Computed values

According to MACE-MPA-0 (machine-learned potential), tetragonal SnCuAs2 (space group I-42d) has a unit cell volume (Z = 4) of 397.1 Å³ and a volume per atom of 24.82 Å³. At the r2SCAN+rVV10 level, ArTlTaCl6 (space group F-43m) shows a unit cell volume (36 atoms) of 966.2 Å³ and a volume per atom of 26.84 Å³. According to r2SCAN+D3(BJ), hexagonal MoNbN2 (space group P-6m2) has a unit cell volume (4 atoms) of 41.42 Å³. According to PET-MAD-S 1.6 (machine-learned potential), TaMo2 (space group P4/nmm) has a unit cell volume of 98.81 Å³ and a number of atoms in the cell of 6. According to PBEsol, R-Nb2O5 has a unit cell volume of 194.6 Å³, a number of atoms in the cell of 14 and a volume per atom of 13.90 Å³. According to PET-OMat-S (machine-learned potential), hexagonal WSiC2 (space group P63mc) has a unit cell volume (Z = 2) of 93.75 Å³. According to r2SCAN, KCaP (space group P4/nmm) has a unit cell volume of 187.9 Å³ and a number of formula units Z of 2. According to r2SCAN+rVV10, Sc2ClF5 (space group Pm) has a unit cell volume of 302.1 Å³ and a number of formula units Z of 2. At the PBE level, hexagonal SnSiC2 (space group P63mc) shows a unit cell volume of 106.8 Å³ and a number of formula units Z of 2. At the r2SCAN level, monoclinic In2Zn2SrBa (space group Cm) shows a unit cell volume of 337.4 Å³ and a number of formula units Z of 2. According to LDA, orthorhombic ordered Hf0.75Ti0.25C (space group Cmmm) has a unit cell volume of 183.4 Å³ and a number of atoms in the cell of 16. At the SevenNet-l3i5 (machine-learned potential) level, triclinic Pd4Mo4VTi3 (space group P-1) shows a unit cell volume (24 atoms) of 374.8 Å³ and a volume per atom of 15.62 Å³. At the PET-MAD-S 1.6 (machine-learned potential) level, orthorhombic Si2N2O (space group Cmc21) shows a unit cell volume (20 atoms) of 238.0 Å³. At the HSE12 level, monoclinic Zn2Mg4S4TeSe (space group Cm) shows a unit cell volume of 570.0 Å³ and a number of formula units Z of 2. At the SevenNet-0 (machine-learned potential) level, trigonal Mo4W3Nb2 (space group P-3m1) shows a unit cell volume (9 atoms) of 148.3 Å³. At the PBEsol level, rhombohedral ordered CdS0.5Se0.5 (space group R3m) shows a unit cell volume (hexagonal axes, 12 atoms) of 317.7 Å³. At the r2SCAN level, rhombohedral GaIn3P4 (space group R-3m) shows a unit cell volume (hexagonal axes) of 473.7 Å³ and a number of formula units Z of 3. According to r2SCAN+U, monoclinic WMnTbO6 (space group P21) has a unit cell volume of 220.3 Å³ and a number of formula units Z of 2. According to WC, simple cubic Bi has a unit cell volume (1 atom) of 33.76 Å³ and a volume per atom of 33.76 Å³. According to PBE, hexagonal Ga2La (space group P6/mmm) has a unit cell volume (3 atoms) of 72.48 Å³. According to PBEsol, rhombohedral Be2KBO3F2 (space group R32) has a unit cell volume (hexagonal axes) of 319.9 Å³ and a number of atoms in the cell of 27. At the PBEsol level, Cd3Ga5 (space group Pmm2) shows a unit cell volume (8 atoms) of 153.8 Å³. At the LAK level, hexagonal Hf2CSb (space group P63/mmc) shows a unit cell volume (Z = 2) of 141.7 Å³. According to r2SCAN, TlTiSbO6 (space group P312) has a unit cell volume (Z = 1) of 110.4 Å³. At the PET-OMat-S+D3(BJ) (machine-learned potential) level, chalcopyrite InAgSe2 (space group I-42d) shows a unit cell volume of 444.3 Å³ and a number of atoms in the cell of 16. According to SevenNet-l3i5 (machine-learned potential), rhombohedral PdMo3Se8 (space group R-3) has a unit cell volume (hexagonal axes) of 727.9 Å³ and a number of atoms in the cell of 36. According to r2SCAN, monoclinic Ca5Sr2N10 (space group C2/m) has a unit cell volume of 507.3 Å³ and a number of formula units Z of 2. At the PBE level, tetragonal MgCaF4 (space group P4/mmm) shows a unit cell volume of 73.26 Å³ and a number of formula units Z of 1. At the r2SCAN+U level, Fe3O2(O2)3 (space group R-3) shows a unit cell volume (hexagonal axes, Z = 3) of 356.4 Å³. At the r2SCAN+rVV10 level, hexagonal Bi3SnMn4 (space group P63/mmc) shows a unit cell volume of 367.8 Å³ and a number of formula units Z of 2. According to r2SCAN, monoclinic SrAg3P2O8 (space group C2/m) has a unit cell volume (Z = 2) of 364.6 Å³ and a volume per atom of 13.02 Å³. According to r2SCAN, tetragonal TlCsTe2 (space group I-4m2) has a unit cell volume of 336.9 Å³ and a number of atoms in the cell of 8.